Computed values

| crystal | space group | case | functional | CBM depth below vacuum [eV] |
|---|---|---|---|---|
| In5P2AsSb2 | Imm2 | (100) surface, 4.4 Å film | SG4 | 3.51 |